r2SCAN+rVV10 gives Re3HSe4 (P-1) a unit cell volume of 323.4 Å³, a number of atoms in the cell of 16 and a volume per atom of 20.21 Å³. HSEsol predicts that Ga4NSb3 (Pmm2) has a unit cell volume of 182.2 Å³ and a number of atoms in the cell of 8. HISS gives CuRh3 (I4/mmm) a conventional cell volume of 104.3 Å³ and a number of formula units Z of 2. DFT-r2SCAN gives FePd2 (I4/mmm) a conventional cell volume (6 atoms) of 84.90 Å³ and a volume per atom of 14.15 Å³. DFT-PBEsol predicts that Y4AsSb3 (Cmmm) has a volume of the unit cell (16 atoms) of 438.1 Å³. SevenNet-l3i5 (machine-learned potential) predicts that NiTi2Ge2 (C2/m) has a conventional cell volume (20 atoms) of 300.1 Å³. optB88-vdW gives TaNbS4 (P-3m1) a volume of the unit cell of 236.6 Å³, a number of atoms in the cell of 12 and a volume per atom of 19.71 Å³. SevenNet-l3i5 (machine-learned potential) gives HfZrTi2O8 (Pm) a cell volume of 142.8 Å³ and a number of formula units Z of 1. DFT-PBE predicts that Cd6S3Se2Te (P3m1) has a unit-cell volume of 344.0 Å³, a number of formula units Z of 1 and a volume per atom of 28.66 Å³. DFT-r2SCAN gives Er3SiO4(SeO3)2F (Pnna) a cell volume of 913.2 Å³ and a number of atoms in the cell of 68. PET-MAD-S 1.6 (machine-learned potential) predicts that Pd2Ni2AuIn5 (Pm) has a cell volume of 185.7 Å³, a number of formula units Z of 1 and a volume per atom of 18.57 Å³. DFT-PBEsol gives LiAgAl2Sn2Se8 (Imm2) a unit cell volume of 651.4 Å³ and a number of atoms in the cell of 28. PBE+U gives Tl2FeF5 (C2/c) a volume of the unit cell of 600.6 Å³, a number of formula units Z of 4 and a volume per atom of 18.77 Å³. optB88-vdW predicts that MoP (P-6m2) has a cell volume V of 29.41 Å³ and a number of formula units Z of 1. PET-OMat-S (machine-learned potential) gives CaGa2 (P63/mmc) a volume of the conventional unit cell of 129.4 Å³, a number of formula units Z of 2 and a volume per atom of 21.57 Å³. DFT-r2SCAN predicts that K4MoO4(SO4) (F222) has a unit cell volume (Z = 4) of 1018 Å³ and a volume per atom of 18.17 Å³.